DFT results

Sr9Co2Mn5O21 (C2/c, #15) was studied in r2SCAN+U, where its total magnetic moment per formula unit equals 0.00 μB.